DFT results

We ran rev-vdW-DF2 on hexagonal Ti2RhPtZn2 (space group P-6m2) and found that its conventional cell volume (6 atoms) is 87.77 Å³. When hexagonal Sc2HfB6 (space group P6/mmm) is calculated with DFT (PBEsol), the conventional cell volume (9 atoms) is 87.98 Å³.